Computed values

- La₃Mo₄O₁₆F [P-1, triclinic], O_F defect: r2SCAN with HSE06 band edges number of unpaired spins in charge state +1 0.00, number of unpaired spins in charge state 0 1, number of unpaired spins in charge state -1 0.00
- Rb4MgCd3Cl12 [Im-3m]: HSE06 calculated Eg (with SOC) 3.65 eV
- stannite-type Cu₂HgSnS₄, La_Hg defect: r2SCAN with HSE06 band edges (+1/0) defect level above the top of the valence band 0.69 eV, (+1/0) defect level below the bottom of the conduction band 0.00 eV
- La₂AuZn₃Al₄ [P-4m2, tetragonal]: r2SCAN average volume of lanthanum atoms by Bader partitioning 23.0 Å3, average volume of gold atoms by Bader partitioning 30.1 Å3, average volume of zinc atoms by Bader partitioning 23.1 Å3, average volume of aluminum atoms by Bader partitioning 14.0 Å3
- FeCoIr₂ [P4/mmm, tetragonal]: r2SCAN average volume per atom 13 Å³/atom
- W₂C (ditungsten carbide) [P-31m, trigonal]: r2SCAN ωp (E ∥ a) 5.0 eV, Drude plasma energy ħω_p in the c direction 5.1 eV
- CaPtSi₂ [Cmcm, orthorhombic]: r2SCAN (remark: metallic, and in good metals electrons carry most of the heat) B/G 2.38, longitudinal elastic wave velocity (vl) 5.07 km/s, transverse wave speed cT 2.63 km/s, average sound velocity 2.95 km/s, TD 331 K, minimum lattice contribution to the thermal conductivity 0.82 W/mK
- Sr7YbIr2O12 [R32]: r2SCAN μ_Yb 0.74 μB, μ_Ir 0.29 μB
- triplite (manganese(II) phosphate fluoride): HSE06 calculated band gap Eg 4.6 eV
- Ba₂ZnPuS₅ [Cmc2₁, orthorhombic]: r2SCAN+rVV10 zz component of the Zn electric-field-gradient tensor in its principal axis system 5.52 ×10²¹ V/m², zinc electric field gradient (EFG) asymmetry parameter 0.74, Zn quadrupolar coupling constant CQ (absolute value) 16.3 MHz, highest nuclear quadrupole resonance frequency of zinc 4.50 MHz
- SrNiIn₄ [Cmcm, orthorhombic]: r2SCAN √⟨u²⟩ per Cartesian component for Sr at 298 K 0.100 Å, √⟨u²⟩ per Cartesian component for Ni at 298 K 0.096 Å, √⟨u²⟩ per Cartesian component for In at 298 K 0.109 Å
- MgHfIrIn [F-43m, cubic]: r2SCAN lowest zone-center optical phonon frequency (negative if imaginary) 76.02 1/cm
- ZrAgGa₂ [P4/mmm, tetragonal]: r2SCAN rigidity modulus 55.7 GPa, Young's modulus of elasticity 143 GPa, Poisson ratio 0.29, density ρ 8.03 g/cm^3, bulk modulus of elasticity 113 GPa, universal anisotropy 0.25
- La₆As₂P₃S [C2/m, monoclinic]: r2SCAN+rVV10 rigidity modulus 47.0 GPa, Young's modulus of elasticity 117 GPa, Poisson ratio 0.25, density ρ 5.51 g/cm^3, bulk modulus of elasticity 77.7 GPa, universal anisotropy 0.84
- SrAgP(0001) on a RbTbSe₂(0001) substrate: r2SCAN+rVV10 ideal work of separation 1.49 J/m^2, minimum interfacial distance 3.29 Å, dipole-induced potential shift at the interface 2.88 eV
- Zr₂AuAs₄ [P-4m2, tetragonal], at the lattice parameters of Zr₂CuAs₄: HSE06 (remark: without LO-TO splitting) highest optical phonon frequency at Γ 246 1/cm